Computed values

α-HIO3 by r2SCAN+rVV10 → mh* along b 2.1 m_e, mh* (∥ a) 3.2 m_e, mh* along c 5.9 m_e
WPd6Al (P4/mmm) by r2SCAN → calculated band gap including spin-orbit coupling 0.00 eV
Sc3Rh2PdGa3 (P31m), neutral Ga-on-Rh antisite, 27-atom cell, from the pure elements by r2SCAN → formation enthalpy 0.6 eV
Ca3Al2P4 (C2/c, no. 15), point defect Va_{Al}, growth conditions most conducive to defect formation by r2SCAN with HSE06 band edges (remark: further charges may be stable) → formation energy E_f of the defect with charge +3 for a Fermi level at the top of the valence band 1.60 eV, formation energy E_f of the defect with charge +2 for a Fermi level at the top of the valence band 1.79 eV, formation energy E_f of the defect with charge +1 for a Fermi level at the top of the valence band 1.82 eV, formation energy E_f of the defect with charge 0 for a Fermi level at the top of the valence band 2.80 eV, formation energy E_f of the defect with charge -1 for a Fermi level at the top of the valence band 2.98 eV, formation energy E_f of the defect with charge -2 for a Fermi level at the top of the valence band 4.00 eV